Sr₃ZrHfTiO₉ (space group Amm2) / r²SCAN / unit-cell volume: 401.9 Å³ / number of atoms in the cell: 30